In2TeS (P4/mmm, #123) by AM05 -> density of states within about 0.2 eV of the Fermi level 0.377 states/eV per atom, mean Fermi velocity 8.861 10⁵ m/s
SnZnCu2Se2Te2 (C2, #5) by DFT (LDA) -> density of states within about 0.2 eV of the Fermi level 0.105 states/eV per atom
Cd4MgAgLa (P4/mmm, #123) by DFT (PBEsol) -> density of states within about 0.2 eV of the Fermi level 0.708 states/eV per atom
AgHg3 (Pmm2, #25) by hybrid DFT (HSE06) -> density of states within about 0.2 eV of the Fermi level 0.270 states/eV per atom, mean Fermi velocity 11.09 10⁵ m/s
NbSTe (Imma, #74) by DFT (r2SCAN) -> density of states within about 0.2 eV of the Fermi level 0.433 states/eV per atom
Al2WNb3B2 (P3m1, #156) by HISS -> density of states within about 0.2 eV of the Fermi level 0.310 states/eV per atom
V4C3 (Cmmm, #65) by SCAN+rVV10 -> density of states within about 0.2 eV of the Fermi level 0.565 states/eV per atom
Nb2PtS4Se2 (C2/m, #12), +2.4% biaxial strain in the (010) plane, other dimensions held by SOGGA11 -> density of states within about 0.2 eV of the Fermi level 0.182 states/eV per atom
PdSr2 (101) (I4/mcm, #140), 10.1 Å film by DFT (r2SCAN) -> density of states within about 0.2 eV of the Fermi level 0.599 states/eV per atom
Sn2NiLa (Cmcm, #63), +1.6% biaxial strain in the (001) plane by TASK -> density of states within about 0.2 eV of the Fermi level 0.398 states/eV per atom
B2 CuPd, at 12 GPa by DFT (LDA) -> density of states within about 0.2 eV of the Fermi level 0.934 states/eV per atom, mean Fermi velocity 3.284 10⁵ m/s
Ir3Te2 (R32, #155), on the lattice of Pt3Te2 by WC -> density of states within about 0.2 eV of the Fermi level 0.787 states/eV per atom
CoCrF6 (R-3, #148) by DFT (PBEsol) -> density of states within about 0.2 eV of the Fermi level 0.735 states/eV per atom, spin polarisation near the Fermi level -100 %, largest spin moment on one atom 2.838 μB
GaIn2Zr (100) (I4/mmm, #139), 6.1 Å film by mTASK -> density of states within about 0.2 eV of the Fermi level 0.441 states/eV per atom
CuIrB (100) (Fdd2, #43), 8.6 Å film by DFT (LDA) -> density of states within about 0.2 eV of the Fermi level 0.342 states/eV per atom
Zr2YN3 (I4/mmm, #139) by MS0 -> density of states within about 0.2 eV of the Fermi level 0.257 states/eV per atom